DFT (r2SCAN) run on Ti4Al2ON in P-3m1 finished: states at the Fermi level = 0.61 per eV per atom
DFT (LDA) run on Cs2SrOsO6 in #225 (remark: doubtful: it includes the strain energy of another functional's geometry) finished: formation energy = -2.02 eV per atom
DFT (r2SCAN) run on BaSr2MgSi2O8 in #164 finished: mean on site force constant (Ba) = 98 N/m, mean on site force constant (Sr) = 120 N/m, mean on site force constant (Mg) = 170 N/m, mean on site force constant (Si) = 751 N/m, mean on site force constant (O) = 263 N/m
DFT (r2SCAN) run on RuSb4 in #12 finished: volume = 26.6 Å³ per atom